Computed values

crystal	symmetry	system	functional	optimal orientation-averaged n-type S²σ from a model fitted to full e-ph matrix elements [μW/(cm K²)]
InO3Pr perovskite	-	-	a model fitted to full electron-phonon transport (PBEsol, on bands fitted to HSE06's)	2.5
BCuHg2S4	I-4, tetragonal	-	a model fitted to full electron-phonon transport (PBEsol, on bands fitted to HSE06's)	7.5
MgO3Zn2	Immm, orthorhombic	carriers: electrons	a model fitted to full electron-phonon transport (PBEsol, on bands fitted to HSE06's)	4.3
BaHo2O5Pd	P4/mbm, tetragonal	-	a model fitted to full electron-phonon transport (PBEsol, on bands fitted to HSE06's)	2.4